Calculated properties

Q: What does r2SCAN+rVV10 give for Y$_{3}$BiSb$_{2}$ (space group P-3m1, No. 164)?
A: The resistivity times mean free path along worst axis is 72.8 ×10⁻¹⁶ Ω m².